Simulation summary

the zirconium disulfide/MoSeTe vdW heterojunction was studied in r²SCAN+rVV10 with HSE06 band edges (remark: unreliable, as it has next to no gap; this method failed a lab check: barrier for holes), where its valence band offset of the bottom layer with respect to the top layer equals 1.61 eV.
Within r²SCAN+rVV10 with HSE06 band edges, GeS on Bi2Te2Se (remark: this method failed a lab check: barrier for holes) is found to have a valence band offset of the bottom layer with respect to the top layer of -0.139 eV.
Within r²SCAN+rVV10 with HSE06 band edges, GaS on SnS (remark: this method failed a lab check: barrier for holes) is found to have a valence band offset of the bottom layer with respect to the top layer of 1.736 eV.
Within r²SCAN+rVV10 with HSE06 band edges, the PtSeS/molybdenum diselenide vdW heterojunction (remark: this method failed a lab check: barrier for holes) is found to have a valence band offset of the bottom layer with respect to the top layer of 0.983 eV.
Within r²SCAN+rVV10 with HSE06 band edges, the MoxW1−xSe2 (x = 0.25)/tin diselenide vdW heterojunction (remark: this method failed a lab check: barrier for holes) is found to have a valence band offset of the bottom layer with respect to the top layer of -1.139 eV.
ZrSe2 on WS2 was studied in r²SCAN+rVV10 with HSE06 band edges (remark: this method failed a lab check: barrier for holes), where its valence band offset of the bottom layer with respect to the top layer equals 0.117 eV.
Within r²SCAN+rVV10 with HSE06 band edges, the tungsten sulfoselenide/MoxW1−xS2 (x = 0.75) vdW heterojunction (remark: this method failed a lab check: barrier for holes) is found to have a valence band offset of the bottom layer with respect to the top layer of -0.237 eV.